DFT results

r²SCAN+SOC gives mercury replacing gold (Hg_Au) (next to 2 Au and 8 Cu) in Au5Cu4Al (P4/mmm) (1 in 20) a density of electronic states g(E) within roughly 0.4 eV on either side of the Fermi level of 0.280 states/eV per atom.
r²SCAN+rVV10 gives the neutral molybdenum vacancy (V_Mo) in MoIr2Al8 (Immm) (44-atom cell) a density of electronic states g(E) within roughly 0.4 eV on either side of the Fermi level of 0.211 states/eV per atom.
mBEEF gives Nb2MoWSe10 (P-4m2) a density of electronic states g(E) within roughly 0.4 eV on either side of the Fermi level of 0.433 states/eV per atom.
r2SCAN gives magnesium replacing titanium (Mg_Ti) in ZrTiMoCu (F-43m) (1 in 8) a density of electronic states g(E) within roughly 0.4 eV on either side of the Fermi level of 0.695 states/eV per atom.
HSEsol gives Ti6PdSb (Pm-3) a density of electronic states g(E) within roughly 0.4 eV on either side of the Fermi level of 0.668 states/eV per atom, a Voigt–Reuss–Hill shear modulus of 74.49 GPa, a Young's modulus (Voigt–Reuss–Hill average) of 191.3 GPa, a c11 of 259.8 GPa, a c12 of 91.71 GPa and a c44 of 68.73 GPa.
PBEsol predicts that Mg8Ag6Sn (R-3) has a density of electronic states g(E) within roughly 0.4 eV on either side of the Fermi level of 0.339 states/eV per atom, a Voigt–Reuss–Hill shear modulus of 24.76 GPa, a Young's modulus (Voigt–Reuss–Hill average) of 65.21 GPa, a c11 of 90.42 GPa, a c12 of 48.71 GPa and a c13 of 35.74 GPa.
r2SCAN gives Zr8LiPdAg2 (I4/mmm) a density of electronic states g(E) within roughly 0.4 eV on either side of the Fermi level of 0.673 states/eV per atom, a largest normal-mode wavenumber at the simulation cell's Brillouin-zone center of 407.0 cm^-1 and a Zr4PdAg–Zr4LiAg mixing energy (P4/mmm endmembers as reference) of -9.736 meV per atom.
TASK predicts that In4AlGaN4Sb2 (P1) has a density of electronic states g(E) within roughly 0.4 eV on either side of the Fermi level of 0.183 states/eV per atom.
HSE06 gives a neutral zirconium antisite on the tin site (Zr_Sn) (6-fold site) in ZrCuSn (P31m) (27-atom cell) a density of electronic states g(E) within roughly 0.4 eV on either side of the Fermi level of 0.430 states/eV per atom.
LDA gives a neutral strontium antisite on the magnesium site (Sr_Mg) in SrMg2Rh2 (P4/mbm) (30-atom cell) a density of electronic states g(E) within roughly 0.4 eV on either side of the Fermi level of 0.463 states/eV per atom.
PBEsol gives Sn substituting for Ge in FeGaGe (Fddd) (6.25% Sn) a density of electronic states g(E) within roughly 0.4 eV on either side of the Fermi level of 0.510 states/eV per atom, an electron spin polarization in an energy window around EF of -22.73 %, a net spin magnetization integrated over the cell of 16.97 μB and a maximum spin magnetic moment on a single atom of 1.228 μB.
v2-sregTM predicts that Pt2AgGa (P4/mmm) has a density of electronic states g(E) within roughly 0.4 eV on either side of the Fermi level of 0.248 states/eV per atom.
r²SCAN+SOC gives nickel replacing platinum (Ni_Pt) (11-fold site) in β-diplatinum silicide (5.56% Ni) a density of electronic states g(E) within roughly 0.4 eV on either side of the Fermi level of 0.210 states/eV per atom.
TM predicts that yttrium replacing hafnium (Y_Hf) in HfVMn4 (F-43m) (1 in 4) (remark: doubtful) has a density of electronic states g(E) within roughly 0.4 eV on either side of the Fermi level of 1.250 states/eV per atom, an electron spin polarization in an energy window around EF of 16.07 %, a net spin magnetization integrated over the cell of 11.71 μB and a maximum spin magnetic moment on a single atom of 1.038 μB.
LAK gives AgCu3Al8 (C222) (remark: doubtful) a density of electronic states g(E) within roughly 0.4 eV on either side of the Fermi level of 0.294 states/eV per atom.
LDA gives BaSrRh2Co2As4 (C222) a density of electronic states g(E) within roughly 0.4 eV on either side of the Fermi level of 0.754 states/eV per atom and a SrRhCoAs2–BaRhCoAs2 mixing energy (I-4m2 endmembers as reference) of 6.110 meV per atom.
rVV10 gives Mo2ReS5Te (Cm) a density of electronic states g(E) within roughly 0.4 eV on either side of the Fermi level of 0.359 states/eV per atom.
r2SCAN gives In substituting for Ga (site 1 of 2) in Mg2Ga (P31c) (1 in 18) a density of electronic states g(E) within roughly 0.4 eV on either side of the Fermi level of 0.311 states/eV per atom.
HSE06 predicts that indium replacing palladium (In_Pd) (site 4 of 4) in Y2ZrPd9 (P4/mmm) (1 in 18) has a density of electronic states g(E) within roughly 0.4 eV on either side of the Fermi level of 0.145 states/eV per atom.
LDA predicts that InAl5 (P4/mmm) has a density of electronic states g(E) within roughly 0.4 eV on either side of the Fermi level of 0.444 states/eV per atom.
TPSS predicts that HfMo3Se2Te6 (P3m1) has a density of electronic states g(E) within roughly 0.4 eV on either side of the Fermi level of 0.263 states/eV per atom.
PBEsol gives Li3MgLa2Pd4 (C222) a density of electronic states g(E) within roughly 0.4 eV on either side of the Fermi level of 0.419 states/eV per atom, a Voigt–Reuss–Hill shear modulus of 19.50 GPa, a Young's modulus (Voigt–Reuss–Hill average) of 52.69 GPa, a largest normal-mode wavenumber at the simulation cell's Brillouin-zone center of 411.8 cm^-1, a polycrystalline Poisson's ratio ν (Hill average) of 0.351 and a polycrystalline longitudinal elastic wave velocity vl of 3.644 km/s.
PBEsol gives Rh4InAl3 (P4/mmm) (remark: doubtful: the average over energy may be far from the value at the Fermi level itself, and can even change the other way) a density of electronic states g(E) within roughly 0.4 eV on either side of the Fermi level of 0.327 states/eV per atom.
r2SCAN gives IrRhCo8 (P21/m) (2 + 2 superlattice) a density of electronic states g(E) within roughly 0.4 eV on either side of the Fermi level of 0.897 states/eV per atom, an electron spin polarization in an energy window around EF of -61.76 % and a maximum spin magnetic moment on a single atom of 1.942 μB.